Compound	Symmetry	Case	Functional	Remark	Result	measured
epitaxial SrHfO3 on a Ge(001) substrate, with 0 added O atoms	-	-	r2SCAN+rVV10	not checked against measurements	electronic contribution to the film's out-of-plane dielectric constant 4.20	-
orthorhombic Hf3AlN(021) on a cubic ZrC(100) substrate	-	-	r2SCAN+rVV10	-	interface separation energy 3.08 J/m²; minimum interfacial distance 2.12 angstrom; contact potential 0.02 eV	-
galenobismutite (Bi2PbS4)	-	-	r2SCANh	it relaxed far from the starting structure	bulk modulus B 31 GPa	bulk modulus 51 GPa (galenobismutite, single crystal, third-order Birch-Murnaghan fit to 20.9 GPa, X-ray diffraction under pressure)
AlCdSbSe	R3m	-	r2SCAN + SOC	The undoped crystal's own electrons and holes change the coefficient by 10 μV/K or more up to 10¹⁸ per cm³ at 900 K, and the second set's often at heavier doping and lower temperature too. Those values hang on the gap, and on giving electrons and holes the same relaxation time. r2SCAN usually makes a gap too narrow. HSE06 gives these bands a gap of 1.06 eV	intrinsic a-axis thermopower at 600 K -91 μV K⁻¹; intrinsic a-axis thermopower at 900 K -81 μV K⁻¹; c-axis Seebeck coefficient αc (undoped, T = 600 K) -679 μV K⁻¹; c-axis Seebeck coefficient αc (undoped, T = 900 K) -491 μV K⁻¹	-
Ag2Cs3F9Y	P-3m1	-	r²SCAN	-	V/N 19 A^3/atom	-
magnesium difluoride	Pbcn	(001) face, terminated by F over Mg, from the bulk band edges	HSE	-	VBM depth below vacuum 10.9 eV	-
Al2Pd2Zn	P4/mbm	-	r²SCAN	-	distance between the nearest palladium and aluminum atoms 2.53 angstrom; distance between the nearest palladium and zinc atoms 2.67 angstrom	-
CdHgTe2	P-4m2	hydrogen at an interstitial site, in the growth limit that most favours this defect	r2SCAN+rVV10 with HSE06 band edges	-	energy of defect formation with the Fermi level at the gap centre 1.43 eV	-
silver(II) sulphate	P-1	-	r2SCAN shifted to the HSE06 gap	-	refractive index at 589 nm in a direction 55° from the b axis 2.18; principal index of refraction at λ = 589 nm with vibration direction 27° from c 3.25; refractive index at 589 nm in a direction 43° from the b axis 7.05	-
BiNa3S6Tb2	C2/m	-	r²SCAN	-	electron occupation of the 5d subshell per terbium atom 1.8; electron occupation of the 6s subshell per bismuth atom 2.0; Bi 6s-band center vs. VBM (occupied states) -9.37 eV; electron occupation of the 6p subshell per bismuth atom 2.1; electron occupation of the 3p subshell per sulfur atom 4.9; S 3p-band center vs. VBM (occupied states) -1.65 eV	-
CTAS (calcium tantalum aluminum silicate)	-	p-type carriers	HSE06 + SOC	-	Seebeck coefficient at 600 K and a carrier concentration of 1e+18 cm⁻³ 807 μV K⁻¹; Seebeck coefficient at 600 K and a carrier concentration of 1e+19 cm⁻³ 608 μV K⁻¹; Seebeck coefficient at 600 K and a carrier concentration of 1e+20 cm⁻³ 410 μV K⁻¹; Seebeck coefficient at 600 K and a carrier concentration of 1e+21 cm⁻³ 212 μV K⁻¹	-
Ca2Ni15Cu2	R-3m	-	r²SCAN	-	Ca 3d PDOS at EF (states/eV/Ca atom) 0.12; Ni 3d PDOS at EF (states/eV/Ni atom) 1.06; Cu 3d PDOS at EF (states/eV/Cu atom) 0.18	-
C12H10CoN6O6	P2_1/c	-	r2SCAN+rVV10	-	elastic constant C11 29.9 GPa; elastic constant C12 3.9 GPa; elastic constant C13 36.9 GPa; elastic constant C22 16.0 GPa; elastic constant C23 13.8 GPa; elastic constant C33 115 GPa	-
AlCoRh2	P4/mmm	-	r²SCAN	-	average imaginary part of the interband relative permittivity (800–2500 nm) 30	-
LaAlO3/YGaO3 on YGaO3(001)	-	-	a dielectric-dependent hybrid + SOC	-	valence-band offset (LaAlO3 minus YGaO3) 0.226 eV; computed Eg(LaAlO3) 5.652 eV; computed Eg(YGaO3) 6.492 eV	-
Ga2O7Si2	P2_1/c	(100) face	r²SCAN	-	surface energy σ 0.8 J/m²	-
Ga2PdSc4Zn	R-3m	-	r²SCAN	-	average Bader volume per Sc atom 11.8 Å^3; average Bader volume per Pd atom 26.4 Å^3; average Bader volume per Zn atom 22.6 Å^3; average Bader volume per Ga atom 25.7 Å^3	-
scheelite-type potassium metaperiodate	-	conduction electrons	r2SCAN + SOC	-	Seebeck coefficient at 900 K and a carrier concentration of 1e+18 cm⁻³ -602 μV K⁻¹; Seebeck coefficient at 900 K and a carrier concentration of 1e+19 cm⁻³ -404 μV K⁻¹; Seebeck coefficient at 900 K and a carrier concentration of 1e+20 cm⁻³ -214 μV K⁻¹; Seebeck coefficient at 900 K and a carrier concentration of 1e+21 cm⁻³ -71 μV K⁻¹	-
SnY6Zn5	Immm	-	r²SCAN	-	real relative permittivity (n² − k²) at 633 nm 2.2; imaginary part of the dielectric constant at a wavelength of 633 nm 22	-
Rb2PtF4	P4/mmm	-	r²SCAN	-	V/N 21 A^3/atom	-
Ba3O3Sr	P4/nmm	-	r²SCAN	-	formation energy from the elements -2.4 eV per atom	-
C18H16CdN14O2	P-1	-	r2SCAN + SOC	-	spin splitting of the valence band 0.00 meV; linear-in-k valence-band spin-splitting parameter 0.00 eV Å; spin-orbit-induced spin splitting in the conduction band 0.00 meV; conduction-band spin-splitting constant α 0.00 eV Å	-
IrNbPtRh	Pmmm	-	r²SCAN	-	Vzz(Nb) 1.43 ×10²¹ V/m²; asymmetry parameter of the electric field gradient at Nb 0.28; magnitude of CQ(Nb) 11.0 MHz; Nb NQR frequency ν_NQR (highest line) 1.83 MHz; Vzz(Rh) 2.10 ×10²¹ V/m²; asymmetry parameter of the electric field gradient at Rh 0.75	-
Zn4HfSn3O12	P-1	-	r²SCAN	-	mean Sn–neighbor distance (6 nearest neighbors) 2.070 angstrom	-
CuGaMnO4	P4_122	-	r2SCAN+U	-	magnetic ordering (Curie) temperature 108 K; magnetic ordering temperature in the mean-field approximation 189 K; Curie–Weiss θ 189 K; spin-wave bandwidth 57 meV; stiffness constant D in the magnon dispersion E = Dq² 70 meV Å²; exchange stiffness 1.2 pJ/m	CuGaMnO4 (spinel, Fd-3m): Curie-Weiss temperature -63 K
AsBiSb2Y4	P2/m	-	r2SCAN+rVV10	-	elastic constant C11 122 GPa; elastic constant C12 34.3 GPa; elastic constant C13 47.9 GPa; elastic constant C22 121 GPa; elastic constant C23 48.1 GPa; elastic constant C33 109 GPa	-
elemental fluorine	Cmce	P = 2 GPa	HSE06+D3	-	frequency of the lowest Γ-point optical mode (negative values denote imaginary frequencies) 27.69 cm-1	-
CGe3Ho5	P6_3/mcm	(10-11) face, terminated by C over Ho	r²SCAN	-	work function φ 2.6 eV	-
Ge3Te4	R-3m	-	vdW-DF3-opt2	-	volumetric mass density 6.31 g/cm3; formation energy ΔEcp relative to the most competing phases 30 meV/atom; DOS(EF) 0.62 per eV per atom	-
LaMoO4	C2/c	-	HSE	-	computed minimum direct band gap 1.42 eV; computed band gap including spin-orbit coupling 1.41 eV; volumetric mass density 6.05 g/cm3; formation energy ΔEcp relative to the most competing phases 19 meV/atom	-
AgNb4Pd	Cmmm	-	HSE	-	frequency of the lowest Γ-point optical mode (negative values denote imaginary frequencies) 79.81 cm-1	-
glassy La18.18Si18.18O63.64	-	substitutional arsenic impurity at the silicon site, averaged over sites, EF = E_VBM, chemical potentials from black As and bulk Si	r²SCAN	the same calculation in HSE06 failed its lab check; a learned potential made the glass	formation energy in charge state +1 3.34 eV; formation energy in charge state 0 6.06 eV; formation energy in charge state -1 7.34 eV	-